Calculated properties

According to r2SCAN+rVV10 with HSE06 band edges, a F-on-Se substitution in orthorhombic LaTlGeSe4 (space group Pbca) (8c site (0.03, 0.69, 0.0), most favorable growth conditions for this defect) has a defect formation energy of the +1 charge state for EF at the valence band edge of 0.60 eV and a defect formation energy of the -1 charge state for EF at the valence band edge of 2.41 eV.
At the r2SCAN meta-GGA level, Hf0.55Sr0.45O1.55 glass (remark: a learned potential made the glass) shows a static k value of 14.821.